| compound | symmetry | theory | remark | Debye temperature from elastic constants [K] |
|---|---|---|---|---|
| InAsO$_4$ (indium orthoarsenate) | P2$_1$/c, No. 14 | r2SCAN meta-GGA | - | 603.5 |
| GaCuLu | P6$_3$/mmc, No. 194 | HSE06 hybrid DFT | - | 309.8 |
| MgKSbBr$_2$Cl$_4$ | C2, No. 5 | HSE06 hybrid DFT | - | 148.5 |
| K4SeSO6 | P3m1 | SevenNet-0 (machine-learned potential) | - | 178.2 |
| Ba2Hf3S8 | C2/m | DFT (PBEsol) | - | 199.8 |
| HgPb$_2$S$_2$Br$_2$ | C2/m, No. 12 | DFT-LDA | doubtful: it relaxed to a cell whose proportions differ from the given one's by over 8% | 148.8 |
| Rh5CoAl6 | Cmmm | r2SCAN meta-GGA | - | 543.4 |
| MgPtPd2 | P4/mmm | HSE12s | - | 276.2 |
| Ag2ZnSiSe4 | I-4 | DFT (PBEsol) | - | 208.3 |
| Sm2MnIr2 | C2/m | PET-OMat-S (machine-learned potential) | - | 189.5 |
| W$_2$VCN$_2$ | C2, No. 5 | HSE06 hybrid DFT | - | 727.2 |
| IrMnSi$_2$ | C2/m, No. 12 | r2SCAN meta-GGA | - | 464.5 |
| SnCa$_2$Se$_2$S$_2$ | Pbam, No. 55 | DFT-LDA | - | 317.4 |
| Rh$_2$WMg | P4/mmm, No. 123 | HSE06 hybrid DFT | - | 403.7 |
| ScSe | P-6m2 | r2SCAN meta-GGA | - | 409.2 |
| CdMnSSe | Pmm2 | DFT (PBEsol) | - | 204.7 |
| Tl4H4Te3Se | P1 | SevenNet-l3i5+D3(BJ) (machine-learned potential) | - | 95.06 |
| AuCaAs | P4/nmm, No. 129 | PET-OMAD-S (machine-learned potential) | - | 222.5 |
| Mg2LiGaS4 | I-42m | DFT (PBEsol) | - | 335.8 |
| RbCsBr$_2$F$_2$ | Cmcm, No. 63 | HSE06 hybrid DFT | - | 140.1 |
| Ba4As2ClBr | P2/m | DFT (PBEsol) | - | 183.9 |
| AgSbS | Pmn2$_1$, No. 31 | r2SCAN meta-GGA | - | 180.6 |
| ZnMgSiO$_4$ | Imma, No. 74 | SevenNet-0 (machine-learned potential) | - | 585.5 |
| Li$_2$PbF$_6$ (lithium hexafluoroplumbate(IV)) | P$\bar{3}$1m, No. 162 | DFT-LDA | - | 379.5 |